Calculated properties

Nd₃SiN (#221) by HSE06 (remark: doubtful: the cell isn't fully relaxed) => unit cell volume (5 atoms) 124.2 Å³
Ga₂SrP₂ (#194) by PET-OMAD-S+D3(BJ) (machine-learned potential) => unit cell volume (10 atoms) 210.5 Å³
NbAuO₂Br₄ (#131) by r2SCAN+rVV10 => unit-cell volume 546.9 Å³, number of formula units Z 2, volume per atom 34.18 Å³
ThAgCsTe₃ (#63) by r2SCAN+rVV10 => volume of the unit cell (Z = 4) 886.6 Å³
Pd (Fm-3m) by r2SCAN => volume of the unit cell 59.61 Å³, number of atoms in the cell 4
NaCs₂P₃O₆S₃ (#198) by r2SCAN => cell volume (Z = 4) 1270 Å³, volume per atom 21.17 Å³
RuCoGeAl (#99) by PBE => unit-cell volume (Z = 1) 51.54 Å³, volume per atom 12.89 Å³
AgBiP2Se6 (R-3) by RPBE (remark: it relaxed far from the starting structure) => unit cell volume (hexagonal axes) 2162 Å³, number of formula units Z 6, volume per atom 36.03 Å³
Hf3Au (P4/mmm) by OFR2 => unit cell volume 80.69 Å³, number of formula units Z 1
Tl₃Cl₂Br (#187) by PBE => unit-cell volume (Z = 1) 215.0 Å³, volume per atom 35.84 Å³
Cs2RbIrO6 (Fm-3m) by SOGGA11-X => unit cell volume 768.8 Å³, number of atoms in the cell 40
Nb₂PbCaO₆ (#123) by LDA => unit cell volume 126.3 Å³, number of formula units Z 1